{"compound": "Cs3BiSbBr9", "space_group": "P3m1", "method": "PET-OMAD-S (machine-learned potential)", "cell volume V (Z = 1) [Å³]": 523.6}
{"compound": "CrZrN2", "space_group": "P4/mmm", "method": "PET-OMat-S (machine-learned potential)", "unit cell volume (4 atoms) [Å³]": 43.62}
{"compound": "Bi4Se3", "space_group": "R-3m", "method": "GFN1-xTB (tight binding)", "unit cell volume (hexagonal axes, 21 atoms) [Å³]": 576.3, "volume per atom [Å³]": 27.44}
{"compound": "CuAg", "space_group": "Amm2", "method": "r2SCAN meta-GGA", "unit cell volume (12 atoms) [Å³]": 198.3, "volume per atom [Å³]": 16.52}
{"compound": "Ti2PbBaO6", "space_group": "R3m", "method": "DFT (PBE)", "unit cell volume (hexagonal axes, 30 atoms) [Å³]": 397.2}
{"compound": "Nb4TaN5", "space_group": "Cm", "method": "PET-MAD-S 1.6 (machine-learned potential)", "cell volume V [Å³]": 218.2, "number of formula units Z": 2, "volume per atom [Å³]": 10.91}
{"compound": "B1 LaAs", "method": "DFT (PBE)", "unit cell volume (8 atoms) [Å³]": 237.6, "volume per atom [Å³]": 29.70}
{"compound": "CuMgSr", "space_group": "P4/nmm", "method": "r2SCAN+SOC", "volume of the unit cell (Z = 2) [Å³]": 158.1}
{"compound": "AlVNbTi", "space_group": "F-43m", "method": "r2SCAN meta-GGA", "volume of the unit cell (Z = 4) [Å³]": 260.0, "volume per atom [Å³]": 16.25}
{"compound": "gamma-Nb5Si3", "method": "DFT (PBE)", "unit cell volume [Å³]": 261.8, "number of formula units Z": 2, "volume per atom [Å³]": 16.36}
{"compound": "GaScO3", "space_group": "P63/mmc", "method": "vdW-DF2", "volume of the conventional unit cell (10 atoms) [Å³]": 119.9}
{"compound": "BiBaNaTe", "space_group": "P21/m", "method": "r2SCAN+rVV10", "conventional cell volume [Å³]": 279.6, "number of atoms in the cell": 8}
{"compound": "BiCuCa2", "space_group": "Immm", "method": "vdW-DF3-opt2", "volume of the unit cell [Å³]": 206.7, "number of formula units Z": 2, "volume per atom [Å³]": 25.83}
{"compound": "Mg3Se2S", "space_group": "Cmc21", "method": "HSE06 hybrid DFT", "conventional cell volume [Å³]": 601.2, "number of formula units Z": 4}
{"compound": "CuNiCo2", "space_group": "P-6m2", "method": "MACE-MPA-0 (machine-learned potential)", "unit-cell volume (Z = 1) [Å³]": 44.65}
{"compound": "MgGeN2", "space_group": "R-3m", "method": "DFT (PBEsol)", "unit cell volume (hexagonal axes) [Å³]": 113.6, "number of atoms in the cell": 12}